Simulation summary

| crystal | symmetry | case | functional | remark | result |
|---|---|---|---|---|---|
| Hg₂PBrCl | C2/m, no. 12 | S_{Cl} | DD-RSH-CAM | - | E(3+/+) - E_VBM 0.45 eV; E_CBM - E(3+/+) 2.07 eV; E(+/-) - E_VBM 1.15 eV; E_CBM - E(+/-) 1.38 eV |
| RbPt2S3 | R-3m | Rb vacancy | r²SCAN with HSE06 band edges | further charges may be stable | E(0/-) - E_VBM 0.21 eV; E_CBM - E(0/-) 1.95 eV |
| beta-Si3N4 | P63/m | C on N's site next to C on Si's site | PBE0 | - | E(3+/2+) - E_VBM 0.39 eV; E(2+/+) - E_VBM 0.62 eV; E(+/0) - E_VBM 1.25 eV; E(0/-) - E_VBM 2.62 eV; E(-/3-) - E_VBM 5.10 eV |
| GeNb2O6 | Cc | Cl on O's site, site 4a at 0.06 0.08 0.29 | DFT-HSE06 | further charges may be stable | E(+/0) - E_VBM 2.23 eV; E_CBM - E(+/0) 0.46 eV |
| scandium tellurate | P4₂/mnm, no. 136 | V_{Te} | r²SCAN with HSE06 band edges | - | E(4+/3+) - E_VBM 0.33 eV; E_CBM - E(4+/3+) 4.02 eV; E(3+/2+) - E_VBM 1.25 eV; E_CBM - E(3+/2+) 3.10 eV; E(2+/+) - E_VBM 1.27 eV; E_CBM - E(2+/+) 3.08 eV |
| α-quartz silicon(IV) oxide | - | Mg_{Si}-B_{Si} associate | PBE0 | B_Si–Mg_Si(-3) may not be converged | E(2-/3-) - E_VBM 5.60 eV |
| Al₇BN₈ | Cm, no. 8 | P_{Al}, site 4b at 0.26 0.25 0.51 | r²SCAN with HSE06 band edges | further charges may be stable | E(2+/0) - E_VBM 4.20 eV; E_CBM - E(2+/0) 0.89 eV; E(0/2-) - E_VBM 4.38 eV; E_CBM - E(0/2-) 0.71 eV |
| NaPrTe₂ | Fd3̄m, no. 227 | Teᵢ | r²SCAN+rVV10 with HSE06 band edges | 4f levels left out | E(2+/0) - E_VBM 0.42 eV; E_CBM - E(2+/0) 1.21 eV |
| ordered CdTe₀.₇₅Se₀.₂₅ | Pmm2, no. 25 | Hᵢ | DFT-HSE06 | - | E(+/-) - E_VBM 1.28 eV; E_CBM - E(+/-) 0.12 eV |
| KNaLaNbO₅ | P4/nmm, no. 129 | F_{O}, site 8j at 0.02 0.02 0.68 | r²SCAN with HSE06 band edges | further charges may be stable | E(+/0) - E_VBM 3.80 eV |
| CuAuSe₄ | P2₁/m, no. 11 | Br_{Se}, site 2e at 0.65 0.25 0.07 | DFT-HSE06 | further charges may be stable | E(+/0) - E_VBM 0.47 eV; E_CBM - E(+/0) 0.02 eV |
| indium gallium zinc oxide | P2/m, no. 10 | N_{O}-N_{O} associate, an ordered alloy | DFT-r2SCAN | N_O–N_O(+3) may not be converged | E(3+/2+) - E_VBM 0.88 eV |
| inverse spinel dizinc stannate | P4₁22, no. 91 | Ho_{Zn}, site 4c at 0.25 0.25 0.38 | r²SCAN with HSE06 band edges | 4f levels left out | E(+/0) - E_VBM 3.23 eV; E_CBM - E(+/0) 0.03 eV |
| strontium cyanate | R3c, no. 161 | O_{N}, site 18b at 0.04 0.13 0.38 | r²SCAN with HSE06 band edges | - | E(+/-) - E_VBM 3.91 eV; E_CBM - E(+/-) 1.47 eV |
| silver tantalate | R3̄c, no. 167 | Ag_{Ta} | r²SCAN with HSE06 band edges | - | E(3-/4-) - E_VBM 2.07 eV; E_CBM - E(3-/4-) 1.31 eV |
| trihafnium tetranitride | C2/m, no. 12 | Sc_{Hf}, site 4i at 0.23 0 0.73 | DFT-HSE06 | - | E(0/-) - E_VBM 0.00 eV; E_CBM - E(0/-) 1.89 eV |